First-principles data

r2SCAN+rVV10 with HSE06 band edges predicts that hexagonal CaP(10-10) covered by hexagonal MoS2(0001) has a valence band step from CaP to MoS2 of -0.746 eV and a conduction band step from CaP to MoS2 of -0.326 eV.
r2SCAN+rVV10 gives tetragonal ZnSnP2(110) covered by tetragonal ZnSnAs2(110) (remark: not checked against measurements) a valence band step from ZnSnP2 to ZnSnAs2 of 0.36 eV and a conduction band step from ZnSnP2 to ZnSnAs2 of -0.65 eV.
r2SCAN+rVV10 with HSE06 band edges predicts that tetragonal SeO2(100) covered by hexagonal AgCoO2(0001) has a valence band step from SeO2 to AgCoO2 of 1.14 eV and a conduction band step from SeO2 to AgCoO2 of -1.08 eV.
r2SCAN+rVV10 with HSE06 band edges predicts that cubic CdSe(111)A covered by trigonal CaZn2As2(0001) has a valence band step from CdSe to CaZn2As2 of 1.20 eV and a conduction band step from CdSe to CaZn2As2 of 1.02 eV.
r2SCAN+rVV10 with HSE06 band edges predicts that cubic NaH(100) covered by cubic RuSi(100) has a valence band step from NaH to RuSi of 2.19 eV and a conduction band step from NaH to RuSi of -2.01 eV.
r2SCAN+rVV10 with HSE06 band edges gives cubic MgS(100) covered by orthorhombic BiGaO3(001) a valence band step from MgS to BiGaO3 of -1.00 eV and a conduction band step from MgS to BiGaO3 of -1.90 eV.
r2SCAN+rVV10 with HSE06 band edges gives C2/m Al2O3(100) on F-43m AlSb(110) a valence band step from AlSb to Al2O3 of -2.81 eV and a conduction band step from AlSb to Al2O3 of 2.27 eV.
r2SCAN+rVV10 gives tetragonal AlInP2(100) [zincblende (110)] covered by tetragonal ZnSnAs2(110) (remark: not checked against measurements) a valence band step from AlInP2 to ZnSnAs2 of 0.70 eV and a conduction band step from AlInP2 to ZnSnAs2 of -0.83 eV.
r2SCAN+rVV10 predicts that tetragonal AlInP2(112) [zincblende (110)] covered by cubic ZnSe(110), fit 2 (remark: not checked against measurements) has a valence band step from AlInP2 to ZnSe of -0.21 eV and a conduction band step from AlInP2 to ZnSe of -0.24 eV.
r2SCAN+rVV10 with HSE06 band edges predicts that orthorhombic YF3(101) covered by tetragonal AgAuF4(112) has a valence band step from YF3 to AgAuF4 of 2.30 eV and a conduction band step from YF3 to AgAuF4 of -5.71 eV.
r2SCAN+rVV10 with HSE06 band edges predicts that P21/c ZrO2(11-1) on P21/c HfO2(11-1) has a valence band step from HfO2 to ZrO2 of -0.20 eV and a conduction band step from HfO2 to ZrO2 of -0.66 eV.
r2SCAN+rVV10 with HSE06 band edges gives monoclinic Y2Si2O7(110) covered by cubic ThO2(111) a valence band step from Y2Si2O7 to ThO2 of 0.77 eV and a conduction band step from Y2Si2O7 to ThO2 of 0.19 eV.
r2SCAN+rVV10 with HSE06 band edges gives Pmc21 ScAlN2(010) [wurtzite (10-10)] on Fm-3m NaH(100) a valence band step from NaH to ScAlN2 of 0.91 eV and a conduction band step from NaH to ScAlN2 of 0.22 eV.
r2SCAN+rVV10 with HSE06 band edges gives tetragonal BaTiO3(110) covered by tetragonal AgAlS2(101), fit 2 a valence band step from BaTiO3 to AgAlS2 of 2.41 eV and a conduction band step from BaTiO3 to AgAlS2 of 2.32 eV.
r2SCAN+rVV10 with HSE06 band edges predicts that F-43m BP(110) on P-3m1 Hf2N2S(0001) has a valence band step from Hf2N2S to BP of 0.91 eV and a conduction band step from Hf2N2S to BP of 1.11 eV.
r2SCAN+rVV10 with HSE06 band edges predicts that tetragonal MgSb2O6(001) covered by cubic ScN(100), fit 2 has a valence band step from MgSb2O6 to ScN of 1.60 eV and a conduction band step from MgSb2O6 to ScN of -0.752 eV.
r2SCAN+rVV10 with HSE06 band edges predicts that tetragonal Cu2ZnSnSe4(100) covered by tetragonal Pb2ZrTiO6(110) [perovskite (100)] has a valence band step from Cu2ZnSnSe4 to Pb2ZrTiO6 of -0.27 eV.
r2SCAN+rVV10 with HSE06 band edges predicts that cubic Si(110) covered by hexagonal GaN(11-20), fit 2 has a valence band step from Si to GaN of -1.68 eV and a conduction band step from Si to GaN of 0.402 eV. When the interface of GaN with Si is measured, the valence band offset is 1.8 eV (in size) and the conduction band offset is 0.5 eV (in size).
r2SCAN+rVV10 with HSE06 band edges predicts that hexagonal MoSe2(0001) covered by cubic Mg2Si(111) has a valence band step from MoSe2 to Mg2Si of 1.03 eV and a conduction band step from MoSe2 to Mg2Si of 0.164 eV.
r2SCAN+rVV10 with HSE06 band edges predicts that monoclinic LuNbO4(010) covered by cubic SrO(100) has a valence band step from LuNbO4 to SrO of 1.15 eV and a conduction band step from LuNbO4 to SrO of 0.720 eV.
r2SCAN+rVV10 with HSE06 band edges gives I-42d CdSnAs2(110) on P-4m2 AlInAs2(112) [zincblende (110)], fit 2 (remark: not checked against measurements) a valence band step from AlInAs2 to CdSnAs2 of 0.28 eV and a conduction band step from AlInAs2 to CdSnAs2 of -0.93 eV.
r2SCAN+rVV10 with HSE06 band edges predicts that cubic Ge(110) covered by cubic Cu3TaSe4(110) has a valence band step from Ge to Cu3TaSe4 of -1.29 eV and a conduction band step from Ge to Cu3TaSe4 of 0.433 eV.
r2SCAN+rVV10 with HSE06 band edges predicts that P-3m1 Nd2O2Se(0001) on P63/mmc MoTe2(0001) (remark: 4f levels left out) has a valence band step from MoTe2 to Nd2O2Se of 0.151 eV and a conduction band step from MoTe2 to Nd2O2Se of 1.93 eV.
r2SCAN+rVV10 with HSE06 band edges predicts that tetragonal Rb2CaH4(001) covered by hexagonal BN(0001) has a valence band step from Rb2CaH4 to BN of -1.75 eV and a conduction band step from Rb2CaH4 to BN of -0.657 eV.